Mg2Ag4SnGeSe8 in C2; r2SCAN-L; computed band gap E_g: 0.72 eV
MnFe4SiB2 in I4/mcm; r2SCAN meta-GGA; computed band gap E_g: 0.00 eV
CaMnCoAs2 in Cm; r2SCAN meta-GGA; computed band gap E_g: 0.00 eV
Bi3O3S in P-31m; r2SCAN meta-GGA; computed band gap E_g: 0.00 eV
BaCaSe2 in R-3m; HSE06 hybrid DFT; computed band gap E_g: 2.70 eV
AlGaSe2Te in R3m; HSEsol; computed band gap E_g: 0.68 eV
TiCo3H in Pm-3m; HSE06 hybrid DFT; computed band gap E_g: 0.00 eV
CuFeI4 in I-4; HSE06 hybrid DFT; computed band gap E_g: 1.79 eV